First-principles data

Cs3Ac2NpS6 (C2/m) / r2SCAN+rVV10 shifted to the HSE06 gap / calculated onset–gap separation (E_onset − E_gap): 0.05 eV / direct-transition absorption onset at α = 10 × 10⁴ cm⁻¹: 4.09 eV / coefficient of direct absorption for 589 nm light: 0.00 per μm / photovoltaic efficiency limit of a 0.5 μm film from direct optical transitions: 17.4 %
bismuth nickel oxide (P-1) / r2SCAN+U shifted to the HSE06 gap / calculated onset–gap separation (E_onset − E_gap): 0.30 eV / direct-transition absorption onset at α = 10 × 10⁴ cm⁻¹: 1.89 eV / coefficient of direct absorption for 589 nm light: 20 per μm / photovoltaic efficiency limit of a 0.5 μm film from direct optical transitions: 21.0 %
Ba3TeS2 (P-3m1) / r2SCAN+rVV10 shifted to the HSE06 gap / calculated onset–gap separation (E_onset − E_gap): 0.36 eV / direct-transition absorption onset at α = 10 × 10⁴ cm⁻¹: 3.13 eV / coefficient of direct absorption for 589 nm light: 0.00 per μm / photovoltaic efficiency limit of a 0.5 μm film from direct optical transitions: 8.1 %
InRhI6 (C2) / r2SCAN+rVV10 shifted to the HSE06 gap / calculated onset–gap separation (E_onset − E_gap): 0.28 eV / direct-transition absorption onset at α = 10 × 10⁴ cm⁻¹: 2.54 eV / coefficient of direct absorption for 589 nm light: 0.00 per μm / photovoltaic efficiency limit of a 0.5 μm film from direct optical transitions: 12.8 %
Rb2Hg(CO3)2 (C2/m) / r2SCAN shifted to the HSE06 gap / calculated onset–gap separation (E_onset − E_gap): 0.69 eV / direct-transition absorption onset at α = 10 × 10⁴ cm⁻¹: 5.41 eV / coefficient of direct absorption for 589 nm light: 0.00 per μm / photovoltaic efficiency limit of a 0.5 μm film from direct optical transitions: 2.9 %
MgNi2AsO6 (P1) / r2SCAN+U shifted to the HSE06 gap / calculated onset–gap separation (E_onset − E_gap): 0.03 eV / direct-transition absorption onset at α = 10 × 10⁴ cm⁻¹: 2.28 eV / coefficient of direct absorption for 589 nm light: 0.00 per μm / photovoltaic efficiency limit of a 0.5 μm film from direct optical transitions: 17.5 %
SrSnSe2 (P21/m) / r2SCAN+rVV10 shifted to the HSE06 gap / calculated onset–gap separation (E_onset − E_gap): 0.03 eV / direct-transition absorption onset at α = 10 × 10⁴ cm⁻¹: 1.73 eV / coefficient of direct absorption for 589 nm light: 19 per μm / photovoltaic efficiency limit of a 0.5 μm film from direct optical transitions: 29.5 %
SrEuAg2Te2F2 (P4mm) / r2SCAN shifted to the HSE06 gap / calculated onset–gap separation (E_onset − E_gap): 0.65 eV / direct-transition absorption onset at α = 10 × 10⁴ cm⁻¹: 2.82 eV / coefficient of direct absorption for 589 nm light: 0.22 per μm / photovoltaic efficiency limit of a 0.5 μm film from direct optical transitions: 11.7 %
CaGe3S4 (Pm) / r2SCAN+rVV10 shifted to the HSE06 gap / calculated onset–gap separation (E_onset − E_gap): 0.03 eV / direct-transition absorption onset at α = 10 × 10⁴ cm⁻¹: 2.04 eV / coefficient of direct absorption for 589 nm light: 10 per μm / photovoltaic efficiency limit of a 0.5 μm film from direct optical transitions: 31.2 %
KIn2CrCl6 (P21/c) / r2SCAN+U+rVV10 shifted to the HSE06 gap / calculated onset–gap separation (E_onset − E_gap): 0.13 eV / coefficient of direct absorption for 589 nm light: 0.00 per μm / photovoltaic efficiency limit of a 0.5 μm film from direct optical transitions: 11.5 %
BiZrCl2 (P-1) / r2SCAN shifted to the HSE06 gap with spin–orbit coupling / calculated onset–gap separation (E_onset − E_gap): 0.06 eV / direct-transition absorption onset at α = 10 × 10⁴ cm⁻¹: 1.24 eV / photovoltaic efficiency limit of a 0.5 μm film from direct optical transitions: 25.8 %
BaSiF (R-3m) / r2SCAN shifted to the HSE06 gap / calculated onset–gap separation (E_onset − E_gap): 0.79 eV / direct-transition absorption onset at α = 10 × 10⁴ cm⁻¹: 1.61 eV / coefficient of direct absorption for 589 nm light: 13 per μm / photovoltaic efficiency limit of a 0.5 μm film from direct optical transitions: 5.9 %
CdZnO2 (Cm) / r2SCAN shifted to the HSE06 gap / calculated onset–gap separation (E_onset − E_gap): 0.25 eV / direct-transition absorption onset at α = 10 × 10⁴ cm⁻¹: 2.40 eV / coefficient of direct absorption for 589 nm light: 8.1 per μm / photovoltaic efficiency limit of a 0.5 μm film from direct optical transitions: 26.7 %
Fe10O9F11 (P1) / r2SCAN+U shifted to the HSE06 gap / calculated onset–gap separation (E_onset − E_gap): 0.05 eV / direct-transition absorption onset at α = 10 × 10⁴ cm⁻¹: 3.39 eV / coefficient of direct absorption for 589 nm light: 0.067 per μm / photovoltaic efficiency limit of a 0.5 μm film from direct optical transitions: 10.0 %
Rb3La2PuSe6 (C2/m) / r2SCAN+rVV10 shifted to the HSE06 gap / calculated onset–gap separation (E_onset − E_gap): 0.60 eV / direct-transition absorption onset at α = 10 × 10⁴ cm⁻¹: 4.13 eV / coefficient of direct absorption for 589 nm light: 0.00 per μm / photovoltaic efficiency limit of a 0.5 μm film from direct optical transitions: 2.3 %
Cs2LaPuSe4 (P2/m) / r2SCAN+rVV10 shifted to the HSE06 gap / calculated onset–gap separation (E_onset − E_gap): 0.51 eV / direct-transition absorption onset at α = 10 × 10⁴ cm⁻¹: 3.61 eV / coefficient of direct absorption for 589 nm light: 0.031 per μm / photovoltaic efficiency limit of a 0.5 μm film from direct optical transitions: 11.4 %
BaLaCuSe3 (Pnma) / r2SCAN+rVV10 shifted to the HSE06 gap / calculated onset–gap separation (E_onset − E_gap): 0.44 eV / direct-transition absorption onset at α = 10 × 10⁴ cm⁻¹: 3.39 eV / coefficient of direct absorption for 589 nm light: 0.024 per μm / photovoltaic efficiency limit of a 0.5 μm film from direct optical transitions: 11.7 %
Ba2SrAs2 (P21/c) / r2SCAN+rVV10 shifted to the HSE06 gap / calculated onset–gap separation (E_onset − E_gap): 0.07 eV / direct-transition absorption onset at α = 10 × 10⁴ cm⁻¹: 2.27 eV / coefficient of direct absorption for 589 nm light: 5.4 per μm / photovoltaic efficiency limit of a 0.5 μm film from direct optical transitions: 22.4 %
NaBaBi (P-62m) / r2SCAN shifted to the HSE06 gap with spin–orbit coupling / calculated onset–gap separation (E_onset − E_gap): 0.22 eV / direct-transition absorption onset at α = 10 × 10⁴ cm⁻¹: 1.49 eV / coefficient of direct absorption for 589 nm light: 28 per μm / photovoltaic efficiency limit of a 0.5 μm film from direct optical transitions: 14.3 %
Li2Ni3AsO8 (R-3) / r2SCAN+U shifted to the HSE06 gap / calculated onset–gap separation (E_onset − E_gap): 0.26 eV / direct-transition absorption onset at α = 10 × 10⁴ cm⁻¹: 2.67 eV / coefficient of direct absorption for 589 nm light: 0.00 per μm / photovoltaic efficiency limit of a 0.5 μm film from direct optical transitions: 9.4 %
SrCaSb (I4/mmm) / r2SCAN+rVV10 shifted to the HSE06 gap / calculated onset–gap separation (E_onset − E_gap): 0.16 eV / direct-transition absorption onset at α = 10 × 10⁴ cm⁻¹: 1.61 eV / coefficient of direct absorption for 589 nm light: 11 per μm / photovoltaic efficiency limit of a 0.5 μm film from direct optical transitions: 16.9 %
CsCeAuTe3 (Cmcm) / r2SCAN+rVV10 shifted to the HSE06 gap / calculated onset–gap separation (E_onset − E_gap): 0.52 eV / direct-transition absorption onset at α = 10 × 10⁴ cm⁻¹: 1.75 eV / coefficient of direct absorption for 589 nm light: 26 per μm / photovoltaic efficiency limit of a 0.5 μm film from direct optical transitions: 18.8 %
CsAgZrSe2S (P21/m) / r2SCAN+rVV10 shifted to the HSE06 gap / calculated onset–gap separation (E_onset − E_gap): 0.30 eV / direct-transition absorption onset at α = 10 × 10⁴ cm⁻¹: 2.47 eV / coefficient of direct absorption for 589 nm light: 3.5 per μm / photovoltaic efficiency limit of a 0.5 μm film from direct optical transitions: 20.2 %
In2S3 (Cc) / r2SCAN+rVV10 shifted to the HSE06 gap / calculated onset–gap separation (E_onset − E_gap): 0.13 eV / direct-transition absorption onset at α = 10 × 10⁴ cm⁻¹: 3.36 eV / coefficient of direct absorption for 589 nm light: 0.00 per μm / photovoltaic efficiency limit of a 0.5 μm film from direct optical transitions: 16.7 %
Mo13O33 (P1) / r2SCAN+U shifted to the HSE06 gap / calculated onset–gap separation (E_onset − E_gap): 0.05 eV / direct-transition absorption onset at α = 10 × 10⁴ cm⁻¹: 1.09 eV / coefficient of direct absorption for 589 nm light: 29 per μm / photovoltaic efficiency limit of a 0.5 μm film from direct optical transitions: 18.1 %
Dy2GeBr2 (P-3m1) / r2SCAN+rVV10 shifted to the HSE06 gap (remark: 4f levels left out) / calculated onset–gap separation (E_onset − E_gap): 0.46 eV / direct-transition absorption onset at α = 10 × 10⁴ cm⁻¹: 0.93 eV / coefficient of direct absorption for 589 nm light: 32 per μm / photovoltaic efficiency limit of a 0.5 μm film from direct optical transitions: 7.5 %
KCuF5 (Immm) / r2SCAN shifted to the HSE06 gap / calculated onset–gap separation (E_onset − E_gap): 0.05 eV / direct-transition absorption onset at α = 10 × 10⁴ cm⁻¹: 2.66 eV / coefficient of direct absorption for 589 nm light: 0.00 per μm / photovoltaic efficiency limit of a 0.5 μm film from direct optical transitions: 9.3 %
KMg4AsP2 (P4/mmm) / r2SCAN shifted to the HSE06 gap / calculated onset–gap separation (E_onset − E_gap): 0.67 eV / direct-transition absorption onset at α = 10 × 10⁴ cm⁻¹: 3.34 eV / coefficient of direct absorption for 589 nm light: 0.00 per μm / photovoltaic efficiency limit of a 0.5 μm film from direct optical transitions: 9.7 %
lithium monophosphide (P21/c) / r2SCAN shifted to the HSE06 gap / calculated onset–gap separation (E_onset − E_gap): 0.40 eV / direct-transition absorption onset at α = 10 × 10⁴ cm⁻¹: 2.41 eV / coefficient of direct absorption for 589 nm light: 1.9 per μm / photovoltaic efficiency limit of a 0.5 μm film from direct optical transitions: 18.3 %
YBiCu2O2S2 (P4mm) / r2SCAN shifted to the HSE06 gap / calculated onset–gap separation (E_onset − E_gap): 0.09 eV / direct-transition absorption onset at α = 10 × 10⁴ cm⁻¹: 2.90 eV / coefficient of direct absorption for 589 nm light: 2.4 per μm / photovoltaic efficiency limit of a 0.5 μm film from direct optical transitions: 23.3 %
Ba3Sc2S6 (I4/mmm) / r2SCAN+rVV10 shifted to the HSE06 gap / calculated onset–gap separation (E_onset − E_gap): 0.91 eV / direct-transition absorption onset at α = 10 × 10⁴ cm⁻¹: 3.27 eV / coefficient of direct absorption for 589 nm light: 0.00 per μm / photovoltaic efficiency limit of a 0.5 μm film from direct optical transitions: 5.0 %
LaYIn2Se4 (P2/m) / r2SCAN+rVV10 shifted to the HSE06 gap / calculated onset–gap separation (E_onset − E_gap): 0.93 eV / direct-transition absorption onset at α = 10 × 10⁴ cm⁻¹: 2.80 eV / coefficient of direct absorption for 589 nm light: 1.2 per μm / photovoltaic efficiency limit of a 0.5 μm film from direct optical transitions: 11.3 %